compound  space group  method  unit cell volume (Z = 2) [Å³]
Ga3PSb2  I-4m2  DFT (PBEsol)  306.1